First-principles data

We ran CAM-B3LYP on sodium barium strontium arsenide (Na4Ba3SrAs4) [P-43m] and found that its ΔH_mix relative to NaSrAs (F-43m) and NaBaAs (F-43m) is 5.428 meV per atom.